{"formula": "tetragonal tungsten trioxide", "sg": "P-421m", "xc": "DFT (PBE)", "volume of the conventional unit cell [Å³]": 229.6, "number of formula units Z": 4, "volume per atom [Å³]": 14.35}
{"formula": "rhombohedral Sc3CrO6", "sg": "R-3", "xc": "LAK", "cell volume (hexagonal axes) [Å³]": 696.6, "number of atoms in the cell": 60, "volume per atom [Å³]": 11.61}